Computed values

SbS₈Cl₃ [P-1, No. 2] | r2SCAN+rVV10 | EFG V_zz (Sb) -23.2 ×10²¹ V/m² | electric field gradient asymmetry η at the antimony nucleus 0.25 | magnitude of the Sb quadrupole coupling constant 305 MHz | highest pure quadrupole resonance frequency of antimony 90.4 MHz
Cs2Rb3TlI6 [C2/m] | r2SCAN+rVV10 | EFG V_zz (Cs) 0.90 ×10²¹ V/m² | electric field gradient asymmetry η at the cesium nucleus 0.94 | magnitude of the Cs quadrupole coupling constant 0.075 MHz | highest pure quadrupole resonance frequency of cesium 0.014 MHz | EFG V_zz (Tl) 1.48 ×10²¹ V/m² | electric field gradient asymmetry η at the thallium nucleus 0.76
SrYRu2Si2 [P4mm] | DFT-r2SCAN | EFG V_zz (Sr) -5.02 ×10²¹ V/m² | electric field gradient asymmetry η at the strontium nucleus 0.00 | magnitude of the Sr quadrupole coupling constant 37.0 MHz | highest pure quadrupole resonance frequency of strontium 6.17 MHz | EFG V_zz (Y) 0.32 ×10²¹ V/m² | electric field gradient asymmetry η at the yttrium nucleus 0.00
ZrTiSnO6 [P42nm] | DFT-r2SCAN | mean energy of the longitudinal polar phonons 82 meV
Bi₂Co₂NbSc [Pmn2₁, No. 31] | r2SCAN with spin–orbit coupling (remark: The undoped crystal's own electrons and holes change the coefficient by 10 μV/K or more up to 10¹⁹ per cm³ at 900 K, and the second set's often at heavier doping and lower temperature too. Those values hang on the gap, and on giving electrons and holes the same relaxation time. HSE06 gives these bands a gap of 1.01 eV) | Seebeck coefficient at zero doping and T = 600 K 44 μV/K | Seebeck coefficient at zero doping and T = 900 K -56 μV/K
Fe2RhIr [P4/mmm] | r2SCAN with spin–orbit coupling | orbital moment μ_L of Fe for spins parallel to the c axis 0.066 Bohr magnetons | m_orb(Fe) for M ∥ [1 −1 0] 0.068 Bohr magnetons
Zn₃Cu₈Y₃ [Immm, No. 71] | DFT-r2SCAN | ε_1 at 633 nm -12 | Im(ε) at 633 nm 14
MgHf2Zr6 [P-6m2] | DFT-r2SCAN | ε_1 at 633 nm -4.9 | Im(ε) at 633 nm 20
cubic Laves phase Rh₂Pu | DFT-r2SCAN | Pu 6d PDOS at E_F (states/eV/Pu atom) 0.30 | Pu 5f PDOS at E_F (states/eV/Pu atom) 1.74 | Rh 4d PDOS at E_F (states/eV/Rh atom) 0.59
film of Zr₃Al₃C₅(0001) on SrIn₂O₄(100) | r2SCAN+rVV10 with HSE06 band edges (remark: this method failed a lab check: a barrier's change between two metals on one substrate) | Schottky barrier Φ_n -0.34 eV | Schottky barrier Φ_p 3.82 eV
Heusler GaMnCo₂, single copper impurity atom | DFT-r2SCAN (remark: it replaces Co) | dissolution energy at saturation -0.23 eV | volume change 3.9 Å³ per solute atom
InGaN₂(100) [wurtzite (11-20)]/YCuO₂(11-20) interface, coincidence cell 2 | r2SCAN+rVV10 | interface separation energy 1.60 J m-2 | minimum interfacial distance 2.13 Å | interface dipole potential 1.32 eV